Computed values

Sn2CoRhBa (P4/nmm) (on the lattice of BaRhIrSn2) was studied in HISS, where its calculated VBM–CBM gap equals 0.00 eV.
A Li interstitial in BaLiAs (P-6m2) (in the growth that favours it most) was studied in r²SCAN+rVV10 with HSE06 band edges (remark: further charges may be stable), where its defect formation energy of the +1 charge state for E_F at the valence band edge equals 0.11 eV and its defect formation energy of the 0 charge state for E_F at the valence band edge equals 1.01 eV.
NiCe (Cmcm) was studied in r2SCAN meta-GGA, where its Ce 5d PDOS at E_F (states/eV/Ce atom) equals 0.78, its Ce 4f PDOS at E_F (states/eV/Ce atom) equals 2.50 and its Ni 3d PDOS at E_F (states/eV/Ni atom) equals 0.28.
Within the study of adsorption in BEEF-vdW (on RPBE's structures), the Pt8Co(301) surface (I4/mmm) is found to have a BEEF-vdW error estimate for E_ads(H) of 0.07 eV, a BEEF-vdW error estimate for E_ads(S) of 0.24 eV and a Bayesian error estimate (BEEF-vdW) for the difference in hydrogen and sulfur adsorption energies of 0.21 eV.
Within r²SCAN shifted to the HSE06 gap, VAg7F12 (R-3) is found to have a calculated absorption edge offset above E_g of 0.00 eV, a direct absorption edge (α = 10 μm⁻¹) of 0.95 eV, an absorption coefficient at 589 nm from direct transitions of 11 per μm and a η_max of an ideal 0.5 μm thick solar cell (direct transitions only) of 30.4 %.
orthorhombic Zr2WO12P2 was studied in r2SCAN meta-GGA, where its ⟨V_Bader⟩(Zr) equals 10.2 Å3, its ⟨V_Bader⟩(W) equals 12.2 Å3, its ⟨V_Bader⟩(P) equals 2.8 Å3 and its ⟨V_Bader⟩(O) equals 17.9 Å3.
Rh3LiCs2F12 (R-3m) was studied in r2SCAN meta-GGA, where its G equals 24.9 GPa, its E equals 63.7 GPa, its Poisson's ratio σ equals 0.28, its density equals 4.83 g/cm³, its bulk modulus of elasticity equals 47.6 GPa and its Ranganathan–Ostoja-Starzewski anisotropy index equals 0.56.
Within r2SCAN meta-GGA, MgThAsN (R-3m) is found to have an E(VB) − E(VB−1) of 0.00 eV.
CuMoO3F2 (P21/m) was studied in r2SCAN meta-GGA, where its formation energy equals -1.99 eV/atom.
CrPTe (P213) was studied in r2SCAN meta-GGA, where its CBM effective mass equals 2.10 m₀.
Within r²SCAN+rVV10 with HSE06 band edges, ferroelectric orthorhombic ZrO2 (100) covered by cubic LaTe (100) (remark: this method failed a lab check: a barrier's change between two metals on one substrate) is found to have a barrier height Φ_Bn of 0.50 eV and a barrier height Φ_Bp of 5.00 eV.
Within r2SCAN meta-GGA, V3W (Fm-3m) is found to have a lowest optical phonon frequency at Γ (imaginary shown as negative) of 203.6 cm-1, an electron-phonon coupling parameter of 0.861 and an electron mean free path at room temperature of 3.379 nm.